Simulation summary

When S on Se's site in Cd5SeS4 (R3m) (in the growth that favours it most) is calculated with r2SCAN+rVV10 with HSE06 band edges, the E_f(q = +1, E_F = E_VBM) is 0.29 eV and the E_f(q = 0, E_F = E_VBM) is -0.08 eV.
When a neodymium vacancy (V_Nd) in orthorhombic NdPS (Pnma, no. 62) (4c site (0.02, 0.25, 0.15), most favorable growth conditions for this defect) is calculated with r2SCAN with HSE06 band edges (remark: further charges may be stable), the E_f(q = -1, E_F = E_VBM) is 3.17 eV, the E_f(q = -2, E_F = E_VBM) is 3.94 eV and the E_f(q = -3, E_F = E_VBM) is 4.90 eV.
When a sulfur vacancy (V_S) in tetragonal MgHgCd2S4 (magnesium mercury cadmium sulfide) (I-42m, no. 121) (in the growth limit that most favours this defect) is calculated with r2SCAN+rVV10 with HSE06 band edges, the E_f(q = +2, E_F = E_VBM) is -0.07 eV, the E_f(q = +1, E_F = E_VBM) is 1.49 eV, the E_f(q = 0, E_F = E_VBM) is 1.93 eV, the E_f(q = -1, E_F = E_VBM) is 4.45 eV and the E_f(q = -2, E_F = E_VBM) is 6.87 eV.
We ran r2SCAN with HSE06 band edges on an oxygen vacancy (V_O) in orthorhombic Mg2ZnO3 (magnesium zinc oxide) (Cmc2_1, no. 36) (4a site (0, 0.33, 0.89), most favorable growth conditions for the defect) (remark: further charges may be stable) and found that its E_f(q = +2, E_F = E_VBM) is -2.39 eV, its E_f(q = +1, E_F = E_VBM) is -0.39 eV and its E_f(q = 0, E_F = E_VBM) is 1.88 eV.
When P vacancy in chalcopyrite CdSnP2 (I-42d) (in the growth that favours it most) is calculated with r2SCAN+rVV10 with HSE06 band edges, the E_f(q = +1, E_F = E_VBM) is 0.90 eV, the E_f(q = 0, E_F = E_VBM) is 1.42 eV and the E_f(q = -1, E_F = E_VBM) is 2.23 eV.
We ran r2SCAN with HSE06 band edges on a substitutional potassium impurity at the barium site (K_Ba) in hexagonal BaZn(BO3)F (P-6, no. 174) (in the growth limit that most favours this defect) (remark: further charges may be stable) and found that its E_f(q = 0, E_F = E_VBM) is 1.58 eV and its E_f(q = -1, E_F = E_VBM) is 2.78 eV.
When antisite sulfur on the gallium sublattice (S_Ga) in α′-Ga2S3 (Cc, no. 9) (4a site (0, 0.07, 0), most favorable growth conditions for the defect) is calculated with r2SCAN with HSE06 band edges (remark: further charges may be stable), the E_f(q = +3, E_F = E_VBM) is 1.60 eV, the E_f(q = +2, E_F = E_VBM) is 1.55 eV, the E_f(q = 0, E_F = E_VBM) is 1.99 eV, the E_f(q = -1, E_F = E_VBM) is 2.99 eV, the E_f(q = -2, E_F = E_VBM) is 5.14 eV and the E_f(q = -3, E_F = E_VBM) is 7.15 eV.
We ran r2SCAN with HSE06 band edges on Na on Al's site in alpha-Al2O3 (R-3c) (in the growth that favours it most) (remark: further charges may be stable) and found that its E_f(q = -1, E_F = E_VBM) is 6.09 eV and its E_f(q = -2, E_F = E_VBM) is 8.62 eV.